Computed values

We ran r²SCAN+U on rhombohedral Mn2ZrSnO6 [R3] and found that its average partial charge on manganese by Bader partitioning is 1.52 e, its average partial charge on zirconium by Bader partitioning is 2.68 e, its average partial charge on tin by Bader partitioning is 2.57 e and its average partial charge on oxygen by Bader partitioning is -1.38 e. We ran r2SCAN meta-GGA on tetragonal ordered ScIn0.75Ga0.25 [P4/mmm] and found that its average partial charge on scandium by Bader partitioning is 1.28 e, its average partial charge on indium by Bader partitioning is -1.22 e and its average partial charge on gallium by Bader partitioning is -1.47 e. We ran r2SCAN meta-GGA on orthorhombic Ba2Ag3Zn2 [Cmcm] and found that its average partial charge on barium by Bader partitioning is 1.22 e, its average partial charge on silver by Bader partitioning is -0.70 e and its average partial charge on zinc by Bader partitioning is -0.18 e. We ran r²SCAN+rVV10 on monoclinic C11H10CrO3 [P2_1/m] and found that its average partial charge on chromium by Bader partitioning is 1.18 e, its average partial charge on hydrogen by Bader partitioning is 0.07 e, its average partial charge on carbon by Bader partitioning is 0.17 e and its average partial charge on oxygen by Bader partitioning is -1.23 e. We ran r²SCAN+U on monoclinic Cs8Fe2O7 [P2_1/c] and found that its average partial charge on cesium by Bader partitioning is 0.78 e, its average partial charge on iron by Bader partitioning is 1.68 e and its average partial charge on oxygen by Bader partitioning is -1.38 e. When orthorhombic La5AgTe4 [Immm] is calculated with r²SCAN+rVV10, the average partial charge on silver by Bader partitioning is -1.61 e, the average partial charge on lanthanum by Bader partitioning is 1.49 e and the average partial charge on tellurium by Bader partitioning is -1.45 e. When tetragonal ordered AcMg0.75Cd0.25 [P4/mmm] is calculated with r2SCAN meta-GGA, the average partial charge on actinium by Bader partitioning is 0.80 e, the average partial charge on magnesium by Bader partitioning is -0.64 e and the average partial charge on cadmium by Bader partitioning is -1.28 e. We ran r2SCAN meta-GGA on orthorhombic KGaO2 [Pbca] and found that its average partial charge on potassium by Bader partitioning is 0.84 e, its average partial charge on gallium by Bader partitioning is 1.91 e and its average partial charge on oxygen by Bader partitioning is -1.37 e. When SrZn(SeO3)2 [P21/c] is calculated with r2SCAN meta-GGA, the average partial charge on strontium by Bader partitioning is 1.70 e, the average partial charge on zinc by Bader partitioning is 1.38 e, the average partial charge on selenium by Bader partitioning is 2.05 e and the average partial charge on oxygen by Bader partitioning is -1.20 e. When monoclinic LiCuO2 [C2/m] is calculated with r2SCAN meta-GGA, the average partial charge on lithium by Bader partitioning is 0.91 e, the average partial charge on copper by Bader partitioning is 1.27 e and the average partial charge on oxygen by Bader partitioning is -1.09 e. When monoclinic Pt2Ag7Au2 [C2/m] is calculated with r2SCAN meta-GGA, the average partial charge on platinum by Bader partitioning is -0.37 e, the average partial charge on silver by Bader partitioning is 0.18 e and the average partial charge on gold by Bader partitioning is -0.25 e. When triclinic C15H11ClN2O3 [P-1] is calculated with r²SCAN+rVV10, the average partial charge on carbon by Bader partitioning is 0.35 e, the average partial charge on hydrogen by Bader partitioning is 0.07 e, the average partial charge on oxygen by Bader partitioning is -1.13 e, the average partial charge on nitrogen by Bader partitioning is -1.22 e and the average partial charge on chlorine by Bader partitioning is -0.24 e. We ran r2SCAN meta-GGA on Zr5SnSb3 [P63/mcm] and found that its average partial charge on zirconium by Bader partitioning is 1.13 e, its average partial charge on tin by Bader partitioning is -1.04 e and its average partial charge on antimony by Bader partitioning is -1.53 e. When rhombohedral CaY2Ni9 [R-3m] is calculated with r2SCAN meta-GGA, the average partial charge on calcium by Bader partitioning is 1.33 e, the average partial charge on yttrium by Bader partitioning is 1.54 e and the average partial charge on nickel by Bader partitioning is -0.49 e. When Ca2MgAg3 [P63/mmc] is calculated with r2SCAN meta-GGA, the average partial charge on calcium by Bader partitioning is 1.32 e, the average partial charge on magnesium by Bader partitioning is 1.19 e and the average partial charge on silver by Bader partitioning is -1.28 e. We ran r2SCAN meta-GGA on tetragonal Pd14AgSb [P4/mmm] and found that its average partial charge on palladium by Bader partitioning is -0.06 e, its average partial charge on silver by Bader partitioning is 0.15 e and its average partial charge on antimony by Bader partitioning is 0.74 e. When monoclinic Na2CrSiO4(CO3) [P2_1/m] is calculated with r²SCAN+U, the average partial charge on sodium by Bader partitioning is 0.90 e, the average partial charge on chromium by Bader partitioning is 2.12 e, the average partial charge on silicon by Bader partitioning is 3.31 e, the average partial charge on carbon by Bader partitioning is 2.38 e and the average partial charge on oxygen by Bader partitioning is -1.37 e. When monoclinic Ni3Pd4Cu [C2/m] is calculated with r2SCAN meta-GGA, the average partial charge on nickel by Bader partitioning is 0.30 e, the average partial charge on palladium by Bader partitioning is -0.28 e and the average partial charge on copper by Bader partitioning is 0.23 e. We ran r2SCAN meta-GGA on YScCo2Ge2 [P-3m1] and found that its average partial charge on yttrium by Bader partitioning is 1.71 e, its average partial charge on scandium by Bader partitioning is 1.47 e, its average partial charge on cobalt by Bader partitioning is -0.51 e and its average partial charge on germanium by Bader partitioning is -1.08 e. We ran r²SCAN+rVV10 on monoclinic BaCa2SnI8 [P2/m] and found that its average partial charge on barium by Bader partitioning is 1.51 e, its average partial charge on calcium by Bader partitioning is 1.54 e, its average partial charge on tin by Bader partitioning is 1.02 e and its average partial charge on iodine by Bader partitioning is -0.70 e. We ran r2SCAN meta-GGA on rhombohedral CaPd4AlSn2 [R-3m] and found that its average partial charge on calcium by Bader partitioning is 1.42 e, its average partial charge on palladium by Bader partitioning is -0.98 e, its average partial charge on aluminum by Bader partitioning is 1.82 e and its average partial charge on tin by Bader partitioning is 0.34 e. We ran r2SCAN meta-GGA on double perovskite La2ZnRhO6 and found that its average partial charge on lanthanum by Bader partitioning is 2.16 e, its average partial charge on zinc by Bader partitioning is 1.39 e, its average partial charge on rhodium by Bader partitioning is 1.56 e and its average partial charge on oxygen by Bader partitioning is -1.21 e. When monoclinic Ca2ZnP2 [P2_1/c] is calculated with r2SCAN meta-GGA, the average partial charge on calcium by Bader partitioning is 1.44 e, the average partial charge on zinc by Bader partitioning is 0.45 e and the average partial charge on phosphorus by Bader partitioning is -1.66 e. When Mg2NiAl3 [P63/mmc] is calculated with r2SCAN meta-GGA, the average partial charge on magnesium by Bader partitioning is 1.58 e, the average partial charge on nickel by Bader partitioning is -3.01 e and the average partial charge on aluminum by Bader partitioning is -0.05 e.